compound	space group	theory	result
Ba2CaB18	P4/mmm	r2SCAN meta-GGA	colour parameter L* 63; redness (a*) -1; CIELAB b* 0.00; colour coordinate C* (CIELAB) 1
BaCa₂Cl₉Cs₃	P-3m1	r2SCAN+rVV10	CBM effective mass 0.45 m0